Compound	Space group	System	Method	Remark	Result	expt.
K2Li2ThO4	C2/m	-	r2SCAN shifted to the HSE06 gap	-	long-wavelength index of refraction 1.75; ε_inf 3.06; RI at 589 nm 1.78; birefringence in the long-wavelength limit 0.051; Δn at 589 nm 0.055; V-number 43	-
BaCaAg10	Pmmm	-	r2SCAN meta-GGA	-	R at λ = 450 nm 69 %; R at λ = 550 nm 77 %; R at λ = 633 nm 79 %; R at λ = 650 nm 80 %	-
HfSHBr	-	Ta substituting for Hf in a sheet, 1 in 9	PBEsol+SOC	doubtful: the moment doesn't fit the electron count, so bands are partly filled on this k-mesh	net spin magnetisation per cell 0.835 Bohr magnetons; largest atomic spin magnetic moment 0.418 Bohr magnetons; largest magnitude of the atomic orbital moment μL 0.052 Bohr magnetons	-
C13H11BrO2S	P-1	-	r2SCAN+rVV10	-	average volume per atom 10.4 Å³ per atom	-
film of cubic C (110) on cubic HfO2 (110)	-	-	r2SCAN+rVV10 with HSE06 band edges	-	valence band discontinuity ΔEv (positive if higher in the film) 2.96 eV; conduction band discontinuity ΔEc (positive if higher in the film) 2.83 eV	the interface of C with HfO2: valence band offset = 2.6 eV (C's edge is the higher, 120 C ALD film on H-terminated diamond), conduction band offset = 2.7 eV (in size, 120 C ALD film on H-terminated diamond)
Pd2NiF8	C2/m	-	SOGGA	not the ground state	DOS near EF (about ±0.4 eV) 0.492 states/eV per atom; spin polarization P close to the Fermi level -36.21 %; largest atomic spin magnetic moment 1.592 Bohr magnetons	-
KAsO3	R-3	-	DFT (PBEsol)	-	total (electronic + ionic) dielectric constant 8.5	-
Ca3Te2Se	P-3m1	-	r2SCAN+rVV10	-	incompressibility 45 GPa	-
Mg2Cd3SSe4	R3m	+0.75% biaxial strain in the (0001) plane	HSE06 hybrid DFT	-	calculated lowest direct band-gap energy E_dir 2.036 eV	-
Pt substituting for Ti at the TiSi(001)/Si(111) interface	-	1.95×10¹⁴ per cm²	r2SCAN meta-GGA	another sort of site lies lower; the contact is strongly strained; an idealized interface; this method failed its lab check	site energy when replacing titanium in the interior of TiSi, with the main interface site taken as zero 0.48 eV; site energy when replacing silicon in the interior of TiSi, with the main interface site taken as zero 0.22 eV	-
LaAuN	I4/mmm	-	HSE06 hybrid DFT	-	calculated E_gap 0.41 eV	-
(100)-oriented K4Na2Si6O15 surface	C2/c	terminated by a half-occupied layer of K, with O beneath, from the bulk band edges	r2SCAN meta-GGA	-	VBM depth below vacuum 5.26 eV	-
Zr6CO2N3	C2/m	-	r2SCAN meta-GGA	-	elastic constant C11 386 GPa; elastic constant C12 146 GPa; elastic constant C13 161 GPa; elastic constant C22 367 GPa; elastic constant C23 164 GPa; elastic constant C33 373 GPa	-
AuPSe4	P-1	-	r2SCAN+D3(BJ)	doubtful	conduction-band effective mass 0.67 m_0	-
FeTa3(PO4)6	R3	-	r2SCAN+U and HSE06	-	elastic constant C15 -1.5 GPa	-
RbKPoSe4	Cm	-	r2SCAN+rVV10 shifted to the HSE06 gap	-	calculated energy difference ΔE (absorption onset minus band gap) 0.29 eV; direct absorption onset at α = 10 μm⁻¹ 2.18 eV; direct-transition absorption coefficient α(589 nm) 7.7 per μm; ideal solar conversion efficiency of a 0.5 micron thick PV cell without phonon-assisted absorption 21.3 %	-
LaPrGeCl2	P3m1	-	r2SCAN+rVV10	-	conduction-band effective mass parallel to the ab plane 0.28 m_0; electron effective mass along the c axis 0.65 m_0	-
ErSCl	Pmmn	-	r2SCAN+rVV10	-	one-dimensional r.m.s. amplitude of vibration of erbium atoms at 298 K 0.101 angstrom; one-dimensional r.m.s. amplitude of vibration of sulfur atoms at 298 K 0.101 angstrom; one-dimensional r.m.s. amplitude of vibration of chlorine atoms at 298 K 0.137 angstrom	-
(21-30)-oriented stillwellite-type SrBPO5 surface	-	terminated by O (out of BO2), with O (out of BO3), SrPO2 (out of Sr2BP2O2), O, SrP (out of SrPO), BO (out of BO2), O, 2 O (out of 3 O), O, BO3, SrBPO2 (out of Sr2BP2O2), O, SrP (out of SrPO) and BO2 beneath, from the bulk band edges	r2SCAN meta-GGA	-	conduction band minimum below the vacuum level 1.12 eV	-
Sc2NbNi9	P4/mmm	-	r2SCAN meta-GGA	-	Sc 3d contribution to N(EF) in states per eV per Sc atom 0.066; Nb 4d contribution to N(EF) in states per eV per Nb atom 0.15; Ni 3d contribution to N(EF) in states per eV per Ni atom 0.38	-
Si2(CN2)N2	Pba2	-	r2SCAN+rVV10	-	magnetization M 0.00 μB per atom	-
Mg2Zn3S4Te	R3m	-	PET-OMAD-S (machine-learned potential)	-	lowest optical-branch frequency at the BZ center (negative for an imaginary mode) 29.50 cm⁻¹; average lattice thermal conductivity at room temperature 5.308 W/m-K; κ_lat ⊥ c at room temperature 6.807 W/m-K; c-axis κ_lat at room temperature 2.312 W/m-K; mean κ_lat of the monoisotopic crystal at room temperature 5.485 W/m-K	-
TlGaNpBr6	P42nm	-	r2SCAN+U	-	principal component of the electric field gradient at the thallium site 3.30 ×10²¹ V/m²; Tl quadrupolar asymmetry parameter ηQ 0.48; principal component of the electric field gradient at the gallium site 2.12 ×10²¹ V/m²; Ga quadrupolar asymmetry parameter ηQ 0.56; Ga quadrupolar coupling constant CQ (absolute value) 8.76 MHz; highest nuclear quadrupole resonance frequency of gallium 4.60 MHz	-
C8H12CuN4O6V2	P2_1/c	-	r2SCAN+rVV10	-	conduction-band effective mass 15.00 m_0	-